r2SCAN+D3(BJ) predicts that HfSnPtS$_6$ (P3m1) (remark: without LO-TO splitting) has an ω$_{max}$(Γ) of 368 cm^-1. r2SCAN+rVV10 gives CoCuZnAl (Cmm2) a near-Fermi-level density of states (DOS, window half-width ≈ 0.4 eV) of 0.351 states/eV per atom, a spin polarization around the Fermi energy of -2.76 % and a largest single-site spin moment (m$_{max}$) of 0.882 μB. r2SCAN meta-GGA predicts that CrGa$_4$(321) surface (Im$\bar{3}$m) (spin polarization neglected) has a specific surface energy of 1.6 J/m². r2SCAN+rVV10 gives Tl4SnS3 (P4/ncc) a V$_{zz}$(Tl) of -16.7 ×10²¹ V/m², a quadrupole asymmetry parameter for thallium of 0.99, a V$_{zz}$(Sn) of -24.4 ×10²¹ V/m² and a quadrupole asymmetry parameter for tin of 0.00. r2SCAN meta-GGA predicts that MgRh$_2$In (Fm$\bar{3}$m) (constrained to the MgNi$_2$In lattice) has a near-Fermi-level density of states (DOS, window half-width ≈ 0.2 eV) of 0.285 states/eV per atom, a mean Fermi velocity ⟨v$_F$⟩ of 7.874 10⁵ m/s, a free-carrier plasma energy averaged over all directions of 5.946 eV and a (ρλ)_avg over directions of 11.96 10⁻¹⁶ Ω m². r2SCAN meta-GGA predicts that the (2-21) surface of Ti4N5 (P-1) has a work function Φ of 3.7 eV. r2SCAN+rVV10 with HSE06 band edges gives fluorine on the selenium site (FSe) in BaHgSe$_2$ (Pmc2$_1$) (crystallographic site 2b, atomic coordinates (0.5, 0.02, 0.28)) an E$_{ZPL}$ (hole capture, initial charge -1) of 0.85 eV, a Franck-Condon shift d$_{FC}$ for capture of a hole by a center of charge -1 of 0.55 eV, an average phonon energy ⟨ħω⟩ for hole trapping at a defect of charge -1 of 11 meV, a lower bound on the HR factor for hole capture at charge -1 of 51.5 and a classical nonradiative hole-trapping barrier (defect charge -1 before capture) of 0.04 eV. r2SCAN+rVV10, from the optical spectrum predicts that Ba$_5$In$_4$Bi$_5$ (P4nc) has a plasma frequency ω$_p$ of the free electrons of 1.10 eV.